Calculated properties

| Formula | Space group | Theory | Result |
|---|---|---|---|
| BaYAlSe4 | P21/m | r²SCAN+rVV10 | main component V_zz of the EFG tensor at Al 0.66 ×10²¹ V/m²; EFG asymmetry parameter η at the Al site 0.51; abs(C_Q) for Al 2.35 MHz; highest nuclear quadrupole resonance frequency of aluminum 0.675 MHz |
| MnAl2 | I4/mmm | PBEsol+DMFT at 600 K with a fixed double counting | minimum of the magnetic-ion character at the VBM and at the CBM (DMFT, 0 if gapless or if the gap is set by a wide band) 0.00 % |